DFT results

Formula, Symmetry, Case, Functional, p-type zT_max at 600 K with κ_lat extrapolated from 300 K
Sn2SiSe6, C2/c, -, "derived from AMSET without the carriers' screening of phonons (r2SCAN's bands fitted to HSE06's, with spin-orbit coupling), and from the phonons' Boltzmann equation (r2SCAN+rVV10)", 0.358
Lu₂TeS₂, Immm, -, "derived from AMSET without the carriers' screening of phonons (r2SCAN's bands fitted to HSE06's, with spin-orbit coupling), and from the phonons' Boltzmann equation (r2SCAN+rVV10)", 0.137
ordered BeTe₀.₆Se₀.₄, C2, "temperature: 600, bands: hse06, carriers: holes, doping: 19", "derived from AMSET without the carriers' screening of phonons (r2SCAN's bands fitted to HSE06's, with spin-orbit coupling), and from the phonons' Boltzmann equation (r2SCAN+rVV10)", 0.057
MgHgS2, P-4m2, -, "derived from AMSET without the carriers' screening of phonons (r2SCAN's bands fitted to HSE06's, with spin-orbit coupling), and from the phonons' Boltzmann equation (r2SCAN)", 0.322
Cu2HgSiS4, Pmn21, -, "derived from AMSET without the carriers' screening of phonons (r2SCAN's bands fitted to HSE06's, with spin-orbit coupling), and from the phonons' Boltzmann equation (r2SCAN)", 0.53
AgZnGaS₃, Cm, -, "derived from AMSET without the carriers' screening of phonons (r2SCAN's bands fitted to HSE06's, with spin-orbit coupling), and from the phonons' Boltzmann equation (r2SCAN)", 0.282